Computed values

| Crystal | Space group | Theory | Sliding barrier ΔE_slide [meV/Å^2] | Sliding barrier ΔE_slide (larger value if there are two inequivalent gaps) [meV/Å^2] |
|---|---|---|---|---|
| SiS2 | P21/c | r²SCAN+D4 | 0.68 | 0.68 |
| niobium telluride NbTe₅ | P2₁/m, No. 11 | r²SCAN+D4 | 3.93 | 3.93 |
| TiTe5 | P2/m | r²SCAN+rVV10 | 2.30 | 2.30 |
| cesium manganese arsenide CsMnAs | P4/nmm, No. 129 | r²SCAN+rVV10 | 7.94 | 7.94 |